Computed values

With r²SCAN and r²SCAN+rVV10, we obtain for orthorhombic GaPSe₂S₂ in P222 (remark: signs depend on the cell's orientation) a 52 component of the linear electro-optic tensor r of 1.88 pm/V, a 41 component of the linear electro-optic tensor r of 1.27 pm/V and a 63 component of the linear electro-optic tensor r of 1.02 pm/V.
With r²SCAN, we obtain for monoclinic Sc₂Pd₃Zn₄ in C2/m a R(450 nm) of 49 %, a R(550 nm) of 52 %, a R(633 nm) of 57 % and a R(650 nm) of 58 %.
With r²SCAN, we obtain for 1T-cobalt ditelluride a vF,rms of 0.62 ×10⁶ m/s, an electron–phonon coupling-weighted log-average phonon energy ħω_log of 11 meV, a coupling-weighted RMS phonon energy of 15 meV, an EPC constant λ × second moment of the phonon energy ⟨ω²⟩ of 120 meV², a phonon energy at 50% of the integrated e-ph coupling strength λ of 11 meV and a high-energy cut-off of the phonon spectrum of 30 meV.
Calculations on HfTiNi2Cu2Ga2 in P-4m2 with r²SCAN yield a ħω_p (intraband, unscreened) of 3.38 eV, a minimum Drude plasma frequency over polarization directions of 3.24 eV, an energy of the lowest-lying plasmon of 15.71 eV, an absorptance averaged over the solar spectrum in the opaque limit of 49 %, a daylight transmission at 10 nm thickness of 31 % and a hyperbolic window width of 0.00 eV.